trigonal Ce₂O₃ (cerous oxide) in P3̄m1, #164 by revPBE+D3 → lattice constant a 3.816 Å, lattice constant c 5.991 Å [experiment: a = 3.888, c = 6.069 Å (hexagonal La2O3 type)]
H4B2O4 in P21/c by vdW-DF3-opt2 → lattice constant a 7.207 Å, lattice constant b 7.615 Å, lattice constant c 6.918 Å, cell angle β 114.81 degrees